We ran MACE-MPA-0 (machine-learned potential) on ullmannite nickel antimony sulfide and found that its unit cell volume (12 atoms) is 211.6 Å³ and its volume per atom is 17.63 Å³.